r2SCAN+U gives orthorhombic Ba4CoTi2O10 (Cmce) a nearest-neighbour bond length d(Ti–O) of 1.81 angstrom, a nearest-neighbour bond length d(Co–O) of 1.88 angstrom and a nearest-neighbour bond length d(Ba–O) of 2.66 angstrom. DFT (r2SCAN) gives Y4ScSe4 (I4/m) a nearest-neighbour bond length d(Sc–Se) of 2.72 angstrom and a nearest-neighbour bond length d(Y–Se) of 2.85 angstrom. r2SCAN+rVV10 gives triclinic C32H32N2 (P-1) a nearest-neighbour bond length d(C–H) of 1.08 angstrom, a shortest C–C distance of 1.38 angstrom and a nearest-neighbour bond length d(C–N) of 1.38 angstrom. DFT (r2SCAN) gives EuCuTeO6 (P-31c) a nearest-neighbour bond length d(Te–O) of 1.92 angstrom, a nearest-neighbour bond length d(Cu–O) of 1.98 angstrom and a nearest-neighbour bond length d(Eu–O) of 2.36 angstrom.